Computed values

Q: What does HSE06 give for Y3PdIn5 in P-62m?
A: The unit cell volume (Z = 1) is 216.0 Å³.

Q: What does PBEsol give for Zn₂CaSrSi₂ in P3̄m1?
A: The conventional cell volume (6 atoms) is 130.1 Å³ and the volume per atom is 21.69 Å³.

Task: estimate the r²SCAN+rVV10 result for GaYO₂S in P4mm.
Answer: cell volume V 76.36 Å³ and number of atoms in the cell 5

Task: estimate the AM05 result for V₂TiC₂ in R3̄m.
Answer: unit cell volume (hexagonal axes, Z = 3) 155.7 Å³ and volume per atom 10.38 Å³